{"formula": "tetragonal Ag₂Zr₃", "sg": "I4/mmm", "xc": "DFT (r2SCAN)", "ε″ (interband, 3 eV)": 17, "ε″ (interband, 5 eV)": 7.3}
{"formula": "orthorhombic BaCa₂Pd", "sg": "Cmcm", "xc": "DFT (r2SCAN)", "ε″ (interband, 3 eV)": 4.5, "ε″ (interband, 5 eV)": 2.7}
{"formula": "orthorhombic MgRu₆Sc₅", "sg": "Immm", "xc": "DFT (r2SCAN)", "ε″ (interband, 0.5 eV)": 123, "ε″ (interband, 0.75 eV)": 42, "ε″ (interband, 1 eV)": 17, "ε″ (interband, 1.25 eV)": 9.9, "ε″ (interband, 1.5 eV)": 7.1, "ε″ (interband, 2 eV)": 5.1}
{"formula": "tetragonal BiTeY", "sg": "P4/nmm", "xc": "r2SCAN+rVV10", "ε″ (interband, 3 eV)": 14, "ε″ (interband, 5 eV)": 11}
{"formula": "La2AgAl3", "sg": "Fmmm", "xc": "DFT (r2SCAN)", "ε″ (interband, 3 eV)": 8.4, "ε″ (interband, 5 eV)": 8.5}
{"formula": "tetragonal As₂NbNiSr", "sg": "I-4m2", "xc": "DFT (r2SCAN)", "ε″ (interband, 3 eV)": 9.5, "ε″ (interband, 5 eV)": 9.9}
{"formula": "tetragonal Rh₂TaY", "sg": "P4/mmm", "xc": "DFT (r2SCAN)", "ε″ (interband, 0.5 eV)": 47, "ε″ (interband, 0.75 eV)": 33, "ε″ (interband, 1 eV)": 31, "ε″ (interband, 1.25 eV)": 23, "ε″ (interband, 1.5 eV)": 18, "ε″ (interband, 2 eV)": 21}
{"formula": "monoclinic Ga₄Ge₄La₃", "sg": "P2/m", "xc": "DFT (r2SCAN)", "ε″ (interband, 3 eV)": 20, "ε″ (interband, 5 eV)": 8.9}
{"formula": "monoclinic AuGa₂Mg₂", "sg": "C2/m", "xc": "DFT (r2SCAN)", "ε″ (interband, 0.5 eV)": 83, "ε″ (interband, 0.75 eV)": 52, "ε″ (interband, 1 eV)": 32, "ε″ (interband, 1.25 eV)": 28, "ε″ (interband, 1.5 eV)": 26, "ε″ (interband, 2 eV)": 23}
{"formula": "TiAs2Te6", "sg": "C2/m", "xc": "r2SCAN+rVV10", "ε″ (interband, 3 eV)": 19, "ε″ (interband, 5 eV)": 4.5}
{"formula": "Ge4SbTe5", "sg": "Immm", "xc": "r2SCAN+rVV10", "ε″ (interband, 3 eV)": 8.7, "ε″ (interband, 5 eV)": 1.3}
{"formula": "tetragonal CCaGe₂Mo₂", "sg": "P4/mmm", "xc": "DFT (r2SCAN)", "ε″ (interband, 0.5 eV)": 12, "ε″ (interband, 0.75 eV)": 18, "ε″ (interband, 1 eV)": 31, "ε″ (interband, 1.25 eV)": 27, "ε″ (interband, 1.5 eV)": 26, "ε″ (interband, 2 eV)": 22}
{"formula": "tetragonal Au₄Ca₂Ga₃Sc", "sg": "P-4m2", "xc": "DFT (r2SCAN)", "ε″ (interband, 0.5 eV)": 80, "ε″ (interband, 0.75 eV)": 62, "ε″ (interband, 1 eV)": 36, "ε″ (interband, 1.25 eV)": 22, "ε″ (interband, 1.5 eV)": 22, "ε″ (interband, 2 eV)": 14}
{"formula": "tetragonal CaFe₂P₂", "sg": "I4/mmm", "xc": "DFT (r2SCAN)", "ε″ (interband, 3 eV)": 9.6, "ε″ (interband, 5 eV)": 8.9}
{"formula": "trigonal Au₄Mg₃Y₂", "sg": "P-3m1", "xc": "DFT (r2SCAN)", "ε″ (interband, 3 eV)": 8.0, "ε″ (interband, 5 eV)": 5.5}
{"formula": "CaCu5-type Ir₅Th", "xc": "DFT (r2SCAN)", "ε″ (interband, 0.5 eV)": 133, "ε″ (interband, 0.75 eV)": 74, "ε″ (interband, 1 eV)": 60, "ε″ (interband, 1.25 eV)": 56, "ε″ (interband, 1.5 eV)": 43, "ε″ (interband, 2 eV)": 20}
{"formula": "orthorhombic HfRu₆Ti₅", "sg": "Immm", "xc": "DFT (r2SCAN)", "ε″ (interband, 0.5 eV)": 15, "ε″ (interband, 0.75 eV)": 19, "ε″ (interband, 1 eV)": 18, "ε″ (interband, 1.25 eV)": 17, "ε″ (interband, 1.5 eV)": 19, "ε″ (interband, 2 eV)": 37}
{"formula": "cubic O₆TaW", "sg": "Fm-3m", "xc": "DFT (r2SCAN)", "ε″ (interband, 3 eV)": 3.7, "ε″ (interband, 5 eV)": 5.8}
{"formula": "orthorhombic AsNi₄Sb", "sg": "Imma", "xc": "DFT (r2SCAN)", "ε″ (interband, 0.5 eV)": 78, "ε″ (interband, 0.75 eV)": 41, "ε″ (interband, 1 eV)": 30, "ε″ (interband, 1.25 eV)": 29, "ε″ (interband, 1.5 eV)": 28, "ε″ (interband, 2 eV)": 19}
{"formula": "cubic Mn₄RuW", "sg": "F-43m", "xc": "DFT (r2SCAN)", "ε″ (interband, 0.5 eV)": 72, "ε″ (interband, 0.75 eV)": 58, "ε″ (interband, 1 eV)": 54, "ε″ (interband, 1.25 eV)": 57, "ε″ (interband, 1.5 eV)": 54, "ε″ (interband, 2 eV)": 38}
{"formula": "Rh4Zn3Sn", "sg": "R-3m", "xc": "DFT (r2SCAN)", "ε″ (interband, 0.5 eV)": 20, "ε″ (interband, 0.75 eV)": 15, "ε″ (interband, 1 eV)": 16, "ε″ (interband, 1.25 eV)": 19, "ε″ (interband, 1.5 eV)": 19, "ε″ (interband, 2 eV)": 19}
{"formula": "orthorhombic NiSc", "sg": "Cmcm", "xc": "DFT (r2SCAN)", "ε″ (interband, 0.5 eV)": 38, "ε″ (interband, 0.75 eV)": 33, "ε″ (interband, 1 eV)": 34, "ε″ (interband, 1.25 eV)": 30, "ε″ (interband, 1.5 eV)": 25, "ε″ (interband, 2 eV)": 19}
{"formula": "tetragonal AuPd₄Sb₃Sr₂", "sg": "P-4m2", "xc": "DFT (r2SCAN)", "ε″ (interband, 3 eV)": 6.5, "ε″ (interband, 5 eV)": 6.3}
{"formula": "monoclinic S₅SbSc₆", "sg": "C2/m", "xc": "DFT (r2SCAN)", "ε″ (interband, 0.5 eV)": 50, "ε″ (interband, 0.75 eV)": 36, "ε″ (interband, 1 eV)": 16, "ε″ (interband, 1.25 eV)": 8.3, "ε″ (interband, 1.5 eV)": 5.6, "ε″ (interband, 2 eV)": 3.9}
{"formula": "WAl6Ge", "sg": "Pm-3", "xc": "DFT (r2SCAN)", "ε″ (interband, 3 eV)": 35, "ε″ (interband, 5 eV)": 10}
{"formula": "cubic Ac₂InTl", "sg": "Fm-3m", "xc": "DFT (r2SCAN)", "ε″ (interband, 0.5 eV)": 23, "ε″ (interband, 0.75 eV)": 37, "ε″ (interband, 1 eV)": 52, "ε″ (interband, 1.25 eV)": 44, "ε″ (interband, 1.5 eV)": 40, "ε″ (interband, 2 eV)": 20}
{"formula": "cubic MgPdPtTi", "sg": "F-43m", "xc": "DFT (r2SCAN)", "ε″ (interband, 3 eV)": 10, "ε″ (interband, 5 eV)": 7.9}
{"formula": "hexagonal Au₃CaGa₂", "sg": "P6₃/mmc", "xc": "DFT (r2SCAN)", "ε″ (interband, 0.5 eV)": 82, "ε″ (interband, 0.75 eV)": 39, "ε″ (interband, 1 eV)": 26, "ε″ (interband, 1.25 eV)": 27, "ε″ (interband, 1.5 eV)": 27, "ε″ (interband, 2 eV)": 21}
{"formula": "tetragonal AsRh₄Zn₃", "sg": "P4/mmm", "xc": "DFT (r2SCAN)", "ε″ (interband, 0.5 eV)": 35, "ε″ (interband, 0.75 eV)": 23, "ε″ (interband, 1 eV)": 24, "ε″ (interband, 1.25 eV)": 25, "ε″ (interband, 1.5 eV)": 24, "ε″ (interband, 2 eV)": 22}
{"formula": "hexagonal C₂CaNi₈Y", "sg": "P6/mmm", "xc": "DFT (r2SCAN)", "ε″ (interband, 3 eV)": 12, "ε″ (interband, 5 eV)": 7.6}
{"formula": "tetragonal Ca₂Ge₂OSc₂", "sg": "I4/mmm", "xc": "DFT (r2SCAN)", "ε″ (interband, 3 eV)": 11, "ε″ (interband, 5 eV)": 6.3}
{"formula": "La2Pt4CuSn3", "sg": "P-4m2", "xc": "DFT (r2SCAN)", "ε″ (interband, 3 eV)": 7.9, "ε″ (interband, 5 eV)": 7.5}